Simulation summary

GaAlSb2 (P-4m2), Si on Ga's site, in the growth that favours it most / r2SCAN+rVV10 with HSE06 band edges / formation energy at the VBM for charge state +1 0.21 eV / formation energy at the VBM for charge state 0 1.30 eV / formation energy at the VBM for charge state -1 2.70 eV
monoclinic C24H18Cu2I2N4O3 (C2), Va(Cu), Δμ from equilibrium with the host's decomposition products / r2SCAN+rVV10 with HSE06 band edges (remark: further charges may be stable) / formation energy at the VBM for charge state -1 1.50 eV
orthorhombic ordered Cd0.2Zn0.8Te0.8S0.2 (Imm2), vanadium incorporated on the zinc sublattice, Wyckoff position 4d (0, 0.41, 0.05), growth conditions most favorable for the defect / r2SCAN+rVV10 with HSE06 band edges (remark: further charges may be stable) / formation energy at the VBM for charge state +1 0.62 eV / formation energy at the VBM for charge state 0 1.48 eV / formation energy at the VBM for charge state -1 3.50 eV / formation energy at the VBM for charge state -2 5.90 eV
scheelite-type strontium chromate, F(O), at the allowed chemical potentials that minimize its formation energy / r2SCAN with HSE06 band edges (remark: further charges may be stable) / formation energy at the VBM for charge state +1 -1.22 eV / formation energy at the VBM for charge state 0 1.15 eV
tetragonal ordered Mg0.25Cd0.25Zn0.5Te (I-42m), Mg(Zn), at the allowed chemical potentials that minimize its formation energy / r2SCAN+rVV10 with HSE06 band edges / formation energy at the VBM for charge state 0 -0.02 eV
wurtzite gallium nitride, Ti(i), at the allowed chemical potentials that minimize its formation energy / r2SCAN with HSE06 band edges (remark: further charges may be stable) / formation energy at the VBM for charge state +2 3.29 eV / formation energy at the VBM for charge state +1 6.32 eV
Cu2HgSiTe2S2 (C2), Al on Si's site, in the growth that favours it most / r2SCAN with HSE06 band edges / formation energy at the VBM for charge state 0 1.01 eV / formation energy at the VBM for charge state -1 1.04 eV
monoclinic Zr(PO4)F (C2/c), O(i), at the allowed chemical potentials that minimize its formation energy / r2SCAN with HSE06 band edges / formation energy at the VBM for charge state +1 1.55 eV / formation energy at the VBM for charge state 0 2.90 eV / formation energy at the VBM for charge state -1 5.29 eV
monoclinic Bi3In5S12 (C2/m), Pr(Bi), 4i site at (0.32, 0, 0.77), under the growth conditions most favorable for the defect / r2SCAN with HSE06 band edges / formation energy at the VBM for charge state +2 -1.24 eV / formation energy at the VBM for charge state +1 -0.16 eV / formation energy at the VBM for charge state 0 0.01 eV
orthorhombic strontium zirconate (Pnma), H(i), at the allowed chemical potentials that minimize its formation energy / r2SCAN with HSE06 band edges / formation energy at the VBM for charge state +1 -1.84 eV / formation energy at the VBM for charge state -1 6.35 eV
brownmillerite Sr2ScGaO5, Si(Ga), at the allowed chemical potentials that minimize its formation energy / r2SCAN with HSE06 band edges / formation energy at the VBM for charge state +1 -2.10 eV
Sc3GaTe6 (Cmc21), Co on Sc's site, site 8b at 0.18 0.4 0.11, in the growth that favours it most / r2SCAN+rVV10 with HSE06 band edges / formation energy at the VBM for charge state +2 1.51 eV / formation energy at the VBM for charge state 0 1.22 eV / formation energy at the VBM for charge state -1 1.32 eV / formation energy at the VBM for charge state -2 2.87 eV
orthorhombic Cu2CdSiTe2Se2 (Fmm2), H(i), at the allowed chemical potentials that minimize its formation energy / r2SCAN+rVV10 with HSE06 band edges / formation energy at the VBM for charge state +1 1.25 eV / formation energy at the VBM for charge state -1 2.26 eV
tetragonal KNaLaNbO5 (P4/nmm), F(O), Wyckoff position 8j (0.02, 0.02, 0.68), chemical potential limit giving the lowest defect formation energy / r2SCAN with HSE06 band edges (remark: further charges may be stable) / formation energy at the VBM for charge state +1 -3.10 eV / formation energy at the VBM for charge state -1 6.17 eV
RbNa2BO3 (Pmmn), N on O's site, site 4f at 0.54 0.25 0.66, in the growth that favours it most / r2SCAN with HSE06 band edges (remark: further charges may be stable) / formation energy at the VBM for charge state 0 1.41 eV / formation energy at the VBM for charge state -1 4.56 eV
cubic perovskite CsCaF3 (Pm-3m), F vacancy, in the growth that favours it most / r2SCAN with HSE06 band edges / formation energy at the VBM for charge state +1 -5.89 eV / formation energy at the VBM for charge state 0 0.90 eV / formation energy at the VBM for charge state -1 9.57 eV